DFT results

| Compound | Space group | Method | Result |
|---|---|---|---|
| Eu2PdAuIn4 | Amm2 | DFT-r2SCAN | electron occupation of the 5d subshell per europium atom 1.6; occupied Eu 5d band centre relative to EF -2.95 eV; electron occupation of the 4f subshell per europium atom 6.9; occupied Eu 4f band centre relative to EF -0.31 eV; electron occupation of the 4d subshell per palladium atom 9.3; occupied Pd 4d band centre relative to EF -3.18 eV |
| FeP4 (iron tetraphosphide) | C2/c | DFT-r2SCAN | electron occupation of the 3d subshell per iron atom 7.1; band center ε_3d − E_VBM of occupied Fe states -1.79 eV; electron occupation of the 3p subshell per phosphorus atom 3.4; band center ε_3p − E_VBM of occupied P states -4.77 eV |